{"formula": "Ni3Mo2O8(SeO3)", "sg": "P-1", "case": "(001) surface, ending in O over 2 O", "xc": "r²SCAN+U", "mean of the two principal surface stresses (tension positive) [N/m]": 1.2}
{"formula": "CuMnTeO6", "sg": "Pc", "xc": "r²SCAN+U", "electric field gradient Vzz at Cu [×10²¹ V/m²]": 24.7, "asymmetry parameter η of the Cu EFG tensor": 0.39, "Cu NQCC (absolute value) [MHz]": 131, "highest Cu NQR frequency [MHz]": 67.3, "electric field gradient Vzz at Mn [×10²¹ V/m²]": -1.81, "asymmetry parameter η of the Mn EFG tensor": 0.28}
{"formula": "γ-yttrium disilicate", "case": "yttrium-site vacancy, in the growth that favours it most", "xc": "r²SCAN with HSE06 band edges", "defect formation energy at the valence band maximum (q = +1) [eV]": 5.71, "defect formation energy at the valence band maximum (q = 0) [eV]": 7.01, "defect formation energy at the valence band maximum (q = -2) [eV]": 9.67, "defect formation energy at the valence band maximum (q = -3) [eV]": 12.51}
{"formula": "indium(III) telluride", "sg": "Imm2", "xc": "HSE06 + spin-orbit coupling", "relaxation-time-normalized electrical conductivity of the undoped crystal at 600 K [×10¹⁸ per Ω m s]": 0.00085, "relaxation-time-normalized electrical conductivity of the undoped crystal at 900 K [×10¹⁸ per Ω m s]": 0.027}
{"formula": "BaLa2Co", "sg": "P-3m1", "xc": "r²SCAN", "normalized volume derivative of the magnetic moment, (V/M)(dM/dV)": -0.08, "bulk modulus [GPa]": 20.0}
{"formula": "Ti2PtAl", "sg": "F-43m", "xc": "r²SCAN", "solar absorptance at zero transmittance [%]": 48, "T_vis of a 10 nm film [%]": 14, "average interband ε₂ between 800 and 2500 nm": 16}
{"formula": "SrRh3Ge2", "sg": "Imma", "xc": "r²SCAN", "average volume per atom [Å^3/atom]": 17.5}
{"formula": "Lu5In3", "sg": "P63/mcm", "xc": "r²SCAN+rVV10", "net magnetic moment μ [Bohr magnetons per atom]": 0.00}
{"formula": "Mg2FeRuO6", "sg": "R3", "xc": "r²SCAN+U", "effective density of states at the valence band edge at room temperature [per cm³]": 4.2e+20, "energy offset ΔE to the next same-spin valence band [eV]": 0.15, "ΔE to VB top of opposite spin [eV]": 0.35}
{"formula": "(0 0 1)-oriented TiVN surface", "sg": "P21/c", "case": "8.6 Å film", "xc": "r²SCAN", "avg. NN distance rNN [Å]": 1.958, "height difference between the highest and lowest nuclei in the film [Å]": 7.353, "minimum distance between any two atoms [Å]": 1.856}
{"formula": "Sr2Ni", "sg": "Pnma", "xc": "r²SCAN+rVV10", "average volume per atom [Å^3/atom]": 36.3}
{"formula": "copper tantalum sulfide (110) with a CaPdF6(01-12) overlayer", "xc": "r²SCAN+rVV10", "work of separation (WoS) [J/m^2]": 0.59, "minimum interfacial distance [Å]": 1.88, "interface dipole barrier [eV]": 1.68}
{"formula": "La3Cu7Zn2", "sg": "R-3m", "xc": "r²SCAN", "elastic stiffness C11 [GPa]": 103, "elastic stiffness C12 [GPa]": 58.4, "elastic stiffness C13 [GPa]": 72.5, "elastic stiffness C33 [GPa]": 146, "elastic stiffness C44 [GPa]": 39.2, "elastic stiffness C14 [GPa]": 3.7}
{"formula": "ferric arsenate", "sg": "P3121", "case": "neutral oxygen-site vacancy", "xc": "r²SCAN+rVV10", "M_tot(with vacancy) − M_tot(pristine) [Bohr magnetons]": 0.00}
{"formula": "Sc9ZrIn2", "sg": "P4/mmm", "xc": "r²SCAN", "number of electrons outside the atoms per formula unit": 0.27}
{"formula": "Sr2Ge3O8", "sg": "P21/c", "xc": "r²SCAN", "CBM effective mass [m_e]": 0.47}
{"formula": "amorphous GeAsSbSe (atomic ratio Ge:As:Sb:Se = 12:23:25:40)", "xc": "r²SCAN+rVV10", "remark": "a learned potential made the glass; its conductivities tend to be high", "300 K min. thermal conductivity (Cahill-Pohl) [W m-1 K-1]": 0.29, "Cahill–Pohl κ_min(T → ∞) [W m-1 K-1]": 0.29, "longitudinal wave velocity [km s⁻¹]": 2.40, "shear wave velocity [km s⁻¹]": 1.30}
{"formula": "TiVO3", "sg": "R-3", "xc": "r²SCAN+U", "theoretical Eg [eV]": 1.04}
{"formula": "Na2LiOCl", "sg": "P4/mmm", "xc": "HSE06", "theoretical smallest direct gap [eV]": 4.620}
{"formula": "NaMg(SO4)F", "sg": "C2/c", "xc": "r²SCAN", "linear pressure coefficient of Eg [meV/GPa]": 99.2, "theoretical band-gap deformation potential dE_g/d ln V [eV]": -6.49, "theoretical rate of change of the minimum vertical gap with the natural logarithm of volume [eV]": -6.49, "bulk modulus [GPa]": 65.4}
{"formula": "SrPdSn", "sg": "C2/m", "xc": "r²SCAN", "g(EF) [per eV per atom]": 0.48}
{"formula": "ScGaAl", "sg": "P63/mmc", "xc": "r²SCAN", "aluminum 3p occupation number per atom": 2.2, "aluminum 3p band centre (filled states only, Fermi level at zero) [eV]": -3.67}
{"formula": "Cu2SnS2", "sg": "Pm", "xc": "r²SCAN", "electric field gradient Vzz at Sn [×10²¹ V/m²]": -12.8, "asymmetry parameter η of the Sn EFG tensor": 0.15}
{"formula": "skutterudite iridium triphosphide", "case": "germanium substitutional on phosphorus", "xc": "DD-RSH-CAM", "(−/0) level relative to the valence band maximum [eV]": 0.00, "(−/0) level's depth below the conduction band minimum [eV]": 0.51}